SrB2O4 in Pbcn, T = 300 K / DFT (r2SCAN) / phonon frequency at 90% of cumulative κ_lat (grain size 100 nm): 788 cm-1
Mn3O2F4 in P42/mnm, T = 600 K / r2SCAN+U / phonon frequency at 50% of cumulative κ_lat (grain size 100 nm): 92 cm-1 / phonon frequency at 90% of cumulative κ_lat (grain size 100 nm): 218 cm-1
Ca10O26P6 in P-3, T = 300 K / DFT (r2SCAN) / phonon frequency at 50% of cumulative κ_lat (grain size 100 nm): 73 cm-1 / phonon frequency at 90% of cumulative κ_lat (grain size 100 nm): 220 cm-1
Ni3CdCs4F12 in R-3m, T = 300 K / r2SCAN+U / phonon frequency at 50% of cumulative κ_lat (grain size 100 nm): 45 cm-1 / phonon frequency at 90% of cumulative κ_lat (grain size 100 nm): 173 cm-1
Sn2CdBeAs4 in I-42m, T = 300 K / r2SCAN+rVV10 / phonon frequency at 50% of cumulative κ_lat (grain size 100 nm): 62 cm-1 / phonon frequency at 90% of cumulative κ_lat (grain size 100 nm): 161 cm-1
AlCo5O8 in R-3m, T = 600 K / r2SCAN+U / phonon frequency at 50% of cumulative κ_lat (grain size 100 nm): 131 cm-1 / phonon frequency at 90% of cumulative κ_lat (grain size 100 nm): 324 cm-1
half-Heusler BiCoHf, T = 300 K / DFT (r2SCAN) / phonon frequency at 50% of cumulative κ_lat (grain size 100 nm): 88 cm-1 / phonon frequency at 90% of cumulative κ_lat (grain size 100 nm): 138 cm-1
Ba2Si3O8 in P21, at 300 K / DFT (r2SCAN) / phonon frequency at 50% of cumulative κ_lat (grain size 100 nm): 54 cm-1 / phonon frequency at 90% of cumulative κ_lat (grain size 100 nm): 510 cm-1